DFT results

r2SCAN run on Sr2PdPt4As3 (P-4m2) finished: real dielectric function ε1(633 nm) = 3.0, optical dielectric constant (imaginary part, 633 nm) = 15
r2SCAN run on AcTl3 (Pm-3m) finished: plasma energy ħω_p = 5.60 eV, r.m.s. Fermi speed = 8.09 ×10⁵ m/s, product of resistivity and mean free path = 13.7 ×10⁻¹⁶ Ω m²
r2SCAN run on LaZn2Si2 (I4/mmm) finished: reflectivity (450 nm) = 49 %, reflectivity (550 nm) = 51 %, reflectivity (633 nm) = 58 %, reflectivity (650 nm) = 59 %
r2SCAN+rVV10, from the optical spectrum run on InSb2Te4 (R-3m) finished: Drude plasma frequency = 2.90 eV
r2SCAN run on Zr5Al3C (P63/mcm), (11-22) surface finished: work function φ = 3.6 eV
r2SCAN run on ZrNb6Sn6 (P6/mmm) finished: interband contribution to ε2 at 3 eV = 16, interband contribution to ε2 at 5 eV = 14
r2SCAN run on Ni4RhAl5 (P4/mmm) (remark: metallic, and in good metals electrons carry most of the heat) finished: electronic thermal conductivity LσT at 300 K (Wiedemann–Franz) = 89 W m⁻¹ K⁻¹, bulk modulus divided by modulus of rigidity = 2.07, longitudinal elastic wave velocity (vl) = 6.82 km/s, transverse sound velocity = 3.70 km/s, Debye-averaged speed of sound = 4.13 km/s, Debye temperature TD = 536 K, amorphous limit of the lattice thermal conductivity = 1.5 W m⁻¹ K⁻¹
r2SCAN+U run on CaMnP2O7 (P21/c) finished: mean Bader basin volume V_Bader of Ca = 12.2 Å3, mean Bader basin volume V_Bader of Mn = 10.5 Å3, mean Bader basin volume V_Bader of P = 2.8 Å3, mean Bader basin volume V_Bader of O = 15.1 Å3
r2SCAN run on La2RuIr3Ge4 (P-4m2) finished: orbital-resolved DOS at EF for La 5d (eV⁻¹ per La atom) = 0.59, orbital-resolved DOS at EF for La 4f (eV⁻¹ per La atom) = 0.081, orbital-resolved DOS at EF for Ru 4d (eV⁻¹ per Ru atom) = 0.46, orbital-resolved DOS at EF for Ir 5d (eV⁻¹ per Ir atom) = 0.40, orbital-resolved DOS at EF for Ge 4s (eV⁻¹ per Ge atom) = 0.037, orbital-resolved DOS at EF for Ge 4p (eV⁻¹ per Ge atom) = 0.33
r2SCAN run on La8GaGe2 (C2/m) finished: magnetic moment = 0.2 μB per atom
PBEsol run on ZrAl3-type Pd3In (I4/mmm), +1% biaxial strain in the (001) plane finished: volume = 16 Å3/atom
r2SCAN run on YPt4Al (Cmmm) finished: volume = 18 Å3/atom
r2SCAN run on ZrPtGe (F-43m) finished: E above hull = 0.0 meV/atom, cohesion energy = 6.21 eV per atom, volumetric mass density = 10.15 g/cm^3, ΔHf (incl. SOC) = -1.118 eV per atom
r2SCAN run on SrPdPtSn (R3m) (remark: metallic, and in good metals electrons carry most of the heat) finished: bulk modulus divided by modulus of rigidity = 2.34, longitudinal elastic wave velocity (vl) = 3.47 km/s, transverse sound velocity = 1.81 km/s, Debye-averaged speed of sound = 2.03 km/s, Debye temperature TD = 209 K, amorphous limit of the lattice thermal conductivity = 0.47 W m⁻¹ K⁻¹
PBE0 run on Rb2CaMgSb2 (Ima2) finished: calculated bandgap energy = 2.5 eV
r2SCAN+SOC run on ZrSn2Se4 (Pbam) (remark: The undoped crystal's own electrons and holes change the coefficient by 10 μV/K or more up to 10¹⁸ per cm³ at 600 K and up to 10¹⁹ at 900 K, and the second set's often at heavier doping and lower temperature too. Those values hang on the gap, and on giving electrons and holes the same relaxation time. r2SCAN usually makes a gap too narrow. HSE06 gives these bands a gap of 0.99 eV) finished: intrinsic carrier density at 600 K = 1.7e+17 cm^-3, intrinsic carrier density at 900 K = 3.1e+18 cm^-3